Simulation summary

Calculations on CeAg3I8 (#166) with r²SCAN+rVV10 yield a Bader partial charge averaged over Ag sites of 0.41 e, a Bader partial charge averaged over Ce sites of 1.85 e and a Bader partial charge averaged over I sites of -0.39 e.

With r2SCAN, we obtain for a neutral Ga vacancy in D019 Fe3Ga (P63/mmc) (Ga-rich) an E<sub>f</sub> of 2.55 eV.

With AMSET without the carriers' screening of phonons (r²SCAN's bands fitted to HSE06's, with spin-orbit coupling), we obtain for CdSb2Te4 (R-3m) (temperature: 600, bands: hse06, carriers: holes, doping: 19) a relative contribution of polar optical phonons to hole scattering in the pure crystal at 600 K of 90 %, a polar optical phonon scattering rate of holes in the pure crystal at 600 K of 95.9 per ps, an electrical conductivity σ computed with AMSET for 10¹⁹ cm⁻³ hole doping at 600 K of 43 S/cm and a p-type Seebeck coefficient S (10¹⁹ cm⁻³, 600 K, AMSET) of 342 μV K⁻¹.

Calculations on rhombohedral CrIn<sub>3</sub>Cl<sub>6</sub> (#167) with HSE06 yield a theoretical VBM–CBM gap of 2.19 eV.

Calculations on trigonal Ni<sub>2</sub>H (#164) with r2SCAN yield a bulk modulus of 212 GPa.

With PET-OMAD-S (machine-learned potential), we obtain for monoclinic Mg<sub>2</sub>SnRb<sub>2</sub>Te<sub>4</sub> (#12) a Hill-averaged shear modulus G<sub>H</sub> of 11.82 GPa, an isotropic Young's modulus in the Voigt–Reuss–Hill (VRH) scheme of 29.61 GPa, a Hill-averaged Poisson ratio of 0.252, a speed of sound (longitudinal, polycrystalline) of 2.826 km s⁻¹, a polycrystalline transverse sound velocity of 1.627 km s⁻¹ and a Debye temperature from elastic wave velocities of 164.3 K.

With rev-vdW-DF2, we obtain for monoclinic WSSe (#6) (under uniaxial strain of +1.5% in the [001] direction) an average volume per atom of 19.6 Å^3/atom.

With r2SCAN, we obtain for the rhombohedral PbGeTe<sub>2</sub> (21-34) surface (#160) a surface formation energy of 0.26 J/m².

Calculations on K3WBr2Cl6 (C2/m) with r²SCAN+U+rVV10 yield a W–Cl nearest-neighbor distance of 2.34 Å and a K–Br nearest-neighbor distance of 3.13 Å.

Calculations on TaC(100) deposited on Ba<sub>3</sub>As<sub>14</sub>(001) with r²SCAN+rVV10 with HSE06 band edges (remark: this method failed a lab check: a barrier's change between two metals on one substrate) yield an n-type Schottky barrier of 0.99 eV and a p-type Schottky barrier of 0.77 eV.

Calculations on Ge-site La (La<sub>Ge</sub>) in amorphous GeO<sub>2</sub> (site-averaged, E<sub>F</sub> at the VBM, relative to dhcp La and elemental Ge) with r2SCAN (remark: the same calculation in HSE06 failed its lab check; a learned potential made the glass) yield an E<sub>form</sub> for charge state 0 of -2.71 eV and an E<sub>form</sub> for charge state -1 of -1.17 eV.

Calculations on SrAg3Si (P4/nmm) with r2SCAN yield a density of states at the Fermi energy of 0.48 per eV per atom.

Calculations on Ni6Cu5Ge (Immm) with r2SCAN yield a CIE 1976 lightness of 82, a CIELAB red-green coordinate a* of 0.00, a colour coordinate b* of 6 and a C*<sub>ab</sub> of 6.

With r²SCAN+rVV10, we obtain for CaYAgTeSe2 (Cmcm) a splitting of the top two valence bands of 0.10 eV.

With PBEsol, we obtain for orthorhombic ordered Cd<sub>0.2</sub>Hg<sub>0.4</sub>Zn<sub>0.4</sub>S (#44) a bulk modulus of 67 GPa.

With r2SCAN, we obtain for tetragonal Bi<sub>2</sub>NdO<sub>4</sub>Br (#123) a root-mean-square displacement of bromine along the c axis at 298 K of 0.132 Å and a Br RMS displacement ⊥ c at 298 K of 0.127 Å.